Calculated properties

We ran r2SCAN meta-GGA on SnCuNi3Tb in R3m, #160 and found that its average volume per atom is 15 Å3/atom.